Calculated properties

r2SCAN+rVV10 predicts that CaYAgTe3 (calcium yttrium silver telluride) [Pnma, No. 62] has a B/G ratio of 2.09, a longitudinal speed of sound of 3.40 km/s, a S-wave velocity VS of 1.84 km/s, an average sound velocity of 2.05 km/s, a θD of 197 K and a glass limit of κ_lat of 0.41 W/(m·K). r2SCAN predicts that YCo4Al intermetallic [P-6m2, No. 187] (remark: metallic, and in good metals electrons carry most of the heat) has a B/G ratio of 2.19, a longitudinal speed of sound of 5.64 km/s, a S-wave velocity VS of 3.01 km/s, an average sound velocity of 3.36 km/s, a θD of 412 K and a glass limit of κ_lat of 1.1 W/(m·K). r2SCAN gives CsOH [Pnma, No. 62] a B/G ratio of 1.97, a longitudinal speed of sound of 2.85 km/s, a S-wave velocity VS of 1.57 km/s, an average sound velocity of 1.75 km/s, a θD of 197 K and a glass limit of κ_lat of 0.48 W/(m·K). r2SCAN predicts that LaY4Al2 intermetallic [R-3m, No. 166] (remark: metallic, and in good metals electrons carry most of the heat) has a B/G ratio of 1.76, a longitudinal speed of sound of 4.33 km/s, a S-wave velocity VS of 2.46 km/s, an average sound velocity of 2.74 km/s, a θD of 267 K and a glass limit of κ_lat of 0.55 W/(m·K). r2SCAN predicts that LaMgPt2Ga intermetallic [I-4m2, No. 119] (remark: metallic, and in good metals electrons carry most of the heat) has a B/G ratio of 4.78, a longitudinal speed of sound of 3.68 km/s, a S-wave velocity VS of 1.49 km/s, an average sound velocity of 1.68 km/s, a θD of 184 K and a glass limit of κ_lat of 0.50 W/(m·K). r2SCAN gives BaY2Ni4Ga2 intermetallic [C2/m, No. 12] (remark: metallic, and in good metals electrons carry most of the heat) a B/G ratio of 2.65, a longitudinal speed of sound of 4.33 km/s, a S-wave velocity VS of 2.17 km/s, an average sound velocity of 2.44 km/s, a θD of 271 K and a glass limit of κ_lat of 0.68 W/(m·K). r2SCAN predicts that TmRh2Ge2 (thulium rhodium germanide) [I4/mmm, No. 139] (remark: metallic, and in good metals electrons carry most of the heat) has a B/G ratio of 2.21, a longitudinal speed of sound of 4.89 km/s, a S-wave velocity VS of 2.60 km/s, an average sound velocity of 2.90 km/s, a θD of 336 K and a glass limit of κ_lat of 0.85 W/(m·K). r2SCAN predicts that Sc2W3Si4 (scandium tungsten silicide) [Pnma, No. 62] (remark: metallic, and in good metals electrons carry most of the heat) has a B/G ratio of 1.73, a longitudinal speed of sound of 6.16 km/s, a S-wave velocity VS of 3.52 km/s, an average sound velocity of 3.91 km/s, a θD of 468 K and a glass limit of κ_lat of 1.2 W/(m·K). r2SCAN+rVV10 predicts that C12H19N5O2 [P-1, No. 2] has a B/G ratio of 2.06, a longitudinal speed of sound of 4.26 km/s, a S-wave velocity VS of 2.31 km/s, an average sound velocity of 2.58 km/s, a θD of 388 K and a glass limit of κ_lat of 1.3 W/(m·K). r2SCAN+rVV10 gives C5H13Cl3N2Zn [P2_1, No. 4] a B/G ratio of 2.78, a longitudinal speed of sound of 3.57 km/s, a S-wave velocity VS of 1.76 km/s, an average sound velocity of 1.97 km/s, a θD of 268 K and a glass limit of κ_lat of 0.82 W/(m·K). r2SCAN predicts that ScAg2Zn intermetallic [Fm-3m, No. 225] (remark: metallic, and in good metals electrons carry most of the heat) has a B/G ratio of 4.34, a longitudinal speed of sound of 4.06 km/s, a S-wave velocity VS of 1.71 km/s, an average sound velocity of 1.93 km/s, a θD of 222 K and a glass limit of κ_lat of 0.62 W/(m·K). r2SCAN gives Ta2WGa2 intermetallic [P4/mbm, No. 127] (remark: metallic, and in good metals electrons carry most of the heat) a B/G ratio of 1.94, a longitudinal speed of sound of 5.05 km/s, a S-wave velocity VS of 2.79 km/s, an average sound velocity of 3.11 km/s, a θD of 368 K and a glass limit of κ_lat of 0.94 W/(m·K). r2SCAN+rVV10 predicts that vacancy-ordered double perovskite Cs2HfI6 has a B/G ratio of 1.80, a longitudinal speed of sound of 2.17 km/s, a S-wave velocity VS of 1.22 km/s, an average sound velocity of 1.36 km/s, a θD of 116 K and a glass limit of κ_lat of 0.21 W/(m·K). r2SCAN+U predicts that charge-disproportionated CaFeO3 has a B/G ratio of 1.94, a longitudinal speed of sound of 8.06 km/s, a S-wave velocity VS of 4.45 km/s, an average sound velocity of 4.96 km/s, a θD of 670 K and a glass limit of κ_lat of 1.9 W/(m·K). r2SCAN+U+rVV10 predicts that NiC4O4·4H2O [C2/c, No. 15] has a B/G ratio of 2.91, a longitudinal speed of sound of 4.77 km/s, a S-wave velocity VS of 2.31 km/s, an average sound velocity of 2.60 km/s, a θD of 373 K and a glass limit of κ_lat of 1.2 W/(m·K). r2SCAN+U gives Ca4MgNi3Si8O24 [C2, No. 5] a B/G ratio of 1.73, a longitudinal speed of sound of 7.68 km/s, a S-wave velocity VS of 4.38 km/s, an average sound velocity of 4.87 km/s, a θD of 653 K and a glass limit of κ_lat of 1.9 W/(m·K). r2SCAN gives Sr4Pd3P [Pmm2] (remark: metallic, and in good metals electrons carry most of the heat) a B/G ratio of 1.85, a longitudinal speed of sound of 3.62 km/s, a S-wave velocity VS of 2.03 km/s, an average sound velocity of 2.26 km/s, a θD of 223 K and a glass limit of κ_lat of 0.47 W/(m·K). r2SCAN gives InBS2 [R-3m, No. 166] a B/G ratio of 1.80, a longitudinal speed of sound of 3.02 km/s, a S-wave velocity VS of 1.70 km/s, an average sound velocity of 1.90 km/s, a θD of 205 K and a glass limit of κ_lat of 0.47 W/(m·K). r2SCAN+rVV10 predicts that Ba2La2Sb2O [I4/mmm, No. 139] (remark: metallic, and in good metals electrons carry most of the heat) has a B/G ratio of 2.04, a longitudinal speed of sound of 3.72 km/s, a S-wave velocity VS of 2.02 km/s, an average sound velocity of 2.26 km/s, a θD of 211 K and a glass limit of κ_lat of 0.43 W/(m·K). r2SCAN gives K2Li3GaO4 (potassium lithium gallium oxide) [P2_1/c, No. 14] a B/G ratio of 1.63, a longitudinal speed of sound of 6.07 km/s, a S-wave velocity VS of 3.53 km/s, an average sound velocity of 3.91 km/s, a θD of 506 K and a glass limit of κ_lat of 1.4 W/(m·K). r2SCAN predicts that MoCo3Al2 intermetallic [P4/mmm, No. 123] (remark: metallic, and in good metals electrons carry most of the heat) has a B/G ratio of 1.38, a longitudinal speed of sound of 6.70 km/s, a S-wave velocity VS of 4.07 km/s, an average sound velocity of 4.49 km/s, a θD of 583 K and a glass limit of κ_lat of 1.6 W/(m·K). r2SCAN predicts that La8ScIn2 intermetallic [Immm, No. 71] (remark: metallic, and in good metals electrons carry most of the heat) has a B/G ratio of 2.54, a longitudinal speed of sound of 2.95 km/s, a S-wave velocity VS of 1.50 km/s, an average sound velocity of 1.68 km/s, a θD of 154 K and a glass limit of κ_lat of 0.31 W/(m·K). r2SCAN predicts that Sr2Pd3In2 intermetallic [C2/m, No. 12] (remark: metallic, and in good metals electrons carry most of the heat) has a B/G ratio of 3.52, a longitudinal speed of sound of 3.42 km/s, a S-wave velocity VS of 1.55 km/s, an average sound velocity of 1.75 km/s, a θD of 181 K and a glass limit of κ_lat of 0.44 W/(m·K). r2SCAN+rVV10 gives C13H11Cl2NO2S [P-1] a B/G ratio of 2.21, a longitudinal speed of sound of 3.42 km/s, a S-wave velocity VS of 1.82 km/s, an average sound velocity of 2.03 km/s, a θD of 275 K and a glass limit of κ_lat of 0.81 W/(m·K).